DFT results

According to r2SCAN, BaNiSn$_6$ [R$\bar{3}$m] has a theoretical E$_{gap}$ with SO coupling of 0.00 eV. According to r2SCAN, CrRhPt4 [Fddd] has a theoretical E$_{gap}$ with SO coupling of 0.00 eV. At the HSE06 level, AgSb2TeS3 [R-3m] shows a theoretical E$_{gap}$ with SO coupling of 0.00 eV. At the r2SCAN level, CrPt2Au [P4/mmm] shows a theoretical E$_{gap}$ with SO coupling of 0.00 eV. At the r2SCAN level, Ba2PtZn6 [P-3m1] shows a theoretical E$_{gap}$ with SO coupling of 0.00 eV. According to HSE06, PbHgO [P4/nmm] has a theoretical E$_{gap}$ with SO coupling of 0.00 eV. According to r2SCAN, Bi$_3$PtO$_7$ [C222$_1$] has a theoretical E$_{gap}$ with SO coupling of 0.00 eV. According to HSE06, a substitutionally disordered alloy of MgRh$_{0.5}$Al$_{1.5}$O$_4$ [Fd$\bar{3}$m] has a theoretical E$_{gap}$ with SO coupling of 4.15 eV. At the HSEsol level, Ag$_{16}$PbMg$_8$Ge$_7$Se$_{32}$ [P$\bar{4}$] shows a theoretical E$_{gap}$ with SO coupling of 1.22 eV, a crystallographic density D$_x$ of 5.28 g/cm^3 and a signed distance to the hull of all other phases (positive above) of 21 meV/atom. At the HSE06 level, Pt$_2$Bi$_3$Sb [P2$_1$] shows a theoretical E$_{gap}$ with SO coupling of 0.00 eV. At the r2SCAN level, Y$_5$IrIn$_2$ [Pnma] shows a theoretical E$_{gap}$ with SO coupling of 0.00 eV. According to HSE06, CaIn$_2$Sb$_2$ [R$\bar{3}$m] has a theoretical E$_{gap}$ with SO coupling of 0.00 eV. According to HSE06, Ge5As2Te8 [C2/m] has a theoretical E$_{gap}$ with SO coupling of 0.00 eV. At the HSE06 level, Pt$_2$Se$_3$ [R$\bar{3}$m] shows a theoretical E$_{gap}$ with SO coupling of 0.00 eV. According to r2SCAN, AmSF [P4/nmm] has a theoretical E$_{gap}$ with SO coupling of 0.00 eV. At the r2SCAN level, Pt3CuAu2 [P-3m1] shows a theoretical E$_{gap}$ with SO coupling of 0.00 eV. At the r2SCAN level, Sc$_4$Rh$_2$CuAu [R$\bar{3}$m] shows a theoretical E$_{gap}$ with SO coupling of 0.00 eV. At the r2SCAN level, Ti$_3$RhPt$_2$ [P4/mmm] shows a theoretical E$_{gap}$ with SO coupling of 0.00 eV. According to r2SCAN, W$_2$Mn$_{21}$C$_6$ [Fm$\bar{3}$m] has a theoretical E$_{gap}$ with SO coupling of 0.00 eV. According to r2SCAN+rVV10, CrTi2Te6 [C2/m] has a theoretical E$_{gap}$ with SO coupling of 0.00 eV. At the r2SCAN+rVV10 level, K$_2$CmCl$_5$ [Pnma] shows a theoretical E$_{gap}$ with SO coupling of 3.65 eV. According to r2SCAN, MnPtGe [Pnma] has a theoretical E$_{gap}$ with SO coupling of 0.00 eV. At the HSE06 level, Sr$_3$CaTi$_4$O$_{12}$ [C2] shows a theoretical E$_{gap}$ with SO coupling of 3.62 eV. At the r2SCAN level, Fr$_3$KCd$_2$F$_9$ [P$\bar{3}$m1] shows a theoretical E$_{gap}$ with SO coupling of 0.00 eV. According to r2SCANh, Ba$_4$Zr$_3$TiO$_{12}$ [I4mm] has a theoretical E$_{gap}$ with SO coupling of 3.96 eV, a crystallographic density D$_x$ of 6.20 g/cm^3 and a signed distance to the hull of all other phases (positive above) of 10 meV/atom. According to HSE06, Li5SnAs3 [C2/c] has a theoretical E$_{gap}$ with SO coupling of 0.00 eV. According to r2SCANh, Lu$_{12}$AuTa$_3$O$_{28}$ [P$\bar{1}$] has a theoretical E$_{gap}$ with SO coupling of 2.43 eV, a crystallographic density D$_x$ of 9.90 g/cm^3 and a signed distance to the hull of all other phases (positive above) of 32 meV/atom. According to r2SCAN, La$_8$O$_8$Te$_3$Se [P4/mmm] has a theoretical E$_{gap}$ with SO coupling of 2.19 eV. At the HSE06 level, MgCd$_5$Cl$_{12}$ [C2/m] shows a theoretical E$_{gap}$ with SO coupling of 5.14 eV. At the r2SCAN level, AgPb$_2$NpO$_8$ [C2/m] shows a theoretical E$_{gap}$ with SO coupling of 0.00 eV. At the HSE06 level, Bi$_3$OTe$_3$ [P6$_3$/m] shows a theoretical E$_{gap}$ with SO coupling of 0.00 eV. According to r2SCAN, RbPtWO$_6$ [Imma] has a theoretical E$_{gap}$ with SO coupling of 0.00 eV.